Calculated properties

[r2SCAN + spin-orbit coupling] RbLiSeO3·2H2O [P1]: r2SCAN gap with the coupling = 5.01 eV
[r2SCAN + spin-orbit coupling] Ge1 Li2 Sr1 Te4 [I-42m, No. 121]: r2SCAN gap with the coupling = 0.38 eV
[r2SCAN + spin-orbit coupling] In2 Li3 O6 Sc1 [C2/m, No. 12]: r2SCAN gap with the coupling = 3.70 eV
[r2SCAN + spin-orbit coupling] Br4 Cl2 Ga2 Zr1 [C2/m, No. 12]: r2SCAN gap with the coupling = 2.50 eV
[r2SCAN + spin-orbit coupling] C8H11NO2S [P-1, No. 2]: r2SCAN gap with the coupling = 4.25 eV
[r2SCAN + spin-orbit coupling] LaGaO3 (lanthanum gallate) [Pm-3m, No. 221]: r2SCAN gap with the coupling = 3.88 eV; vs measured: LaGaO3 (orthorhombic perovskite, Pnma): band gap 4.4 eV
[r2SCAN + spin-orbit coupling] H8 La2 Mg1 [Immm, No. 71]: r2SCAN gap with the coupling = 1.85 eV
[r2SCAN + spin-orbit coupling] Rb1 S2 Se1 Sn1 [P-1, No. 2]: r2SCAN gap with the coupling = 1.55 eV
[r2SCAN + spin-orbit coupling] Ge2 Se5 Tl2 [C2/c, No. 15]: r2SCAN gap with the coupling = 1.65 eV; vs measured: Ge2 Se5 Tl2 (monoclinic): band gap 2.0 eV
[r2SCAN + spin-orbit coupling] C16H36N4NiO4P2S4 [P-1]: r2SCAN gap with the coupling = 1.65 eV
[r2SCAN + spin-orbit coupling] Ca1 Cd2 O4 Sr1 [Cmmm, No. 65]: r2SCAN gap with the coupling = 0.79 eV
[r2SCAN + spin-orbit coupling] As6 Ce2 Hf1 Sr3 [C2/m, No. 12]: r2SCAN gap with the coupling = 0.53 eV
[r2SCAN + spin-orbit coupling] Cs3 H6 Ir1 [Fm-3m, No. 225]: r2SCAN gap with the coupling = 2.85 eV
[r2SCAN + spin-orbit coupling] Ag2 Al1 F5 [Cmcm, No. 63]: r2SCAN gap with the coupling = 1.91 eV
[r2SCAN + spin-orbit coupling] C15H9F3O2 [P2_1, No. 4]: r2SCAN gap with the coupling = 3.24 eV
[r2SCAN + spin-orbit coupling] La2 O4 [C2/m, No. 12]: r2SCAN gap with the coupling = 3.96 eV
[r2SCAN + spin-orbit coupling] Cl1 Cs1 O2 Se1 [P2_1/m, No. 11]: r2SCAN gap with the coupling = 2.48 eV
[r2SCAN + spin-orbit coupling] Ag2 S5 Sb2 [P-1, No. 2]: r2SCAN gap with the coupling = 0.67 eV
[r2SCAN + spin-orbit coupling] monoclinic lithium hexafluorozirconate [P2_1/c, No. 14]: r2SCAN gap with the coupling = 7.04 eV
[r2SCAN + spin-orbit coupling] Ba3MgGe2O8 [P-3]: r2SCAN gap with the coupling = 4.73 eV
[r2SCAN + spin-orbit coupling] C18H10Cl4N2 [P-1, No. 2]: r2SCAN gap with the coupling = 3.03 eV
[r2SCAN + spin-orbit coupling] Ag1 Cl4 Cs1 Zn1 [P2_1/m, No. 11]: r2SCAN gap with the coupling = 3.58 eV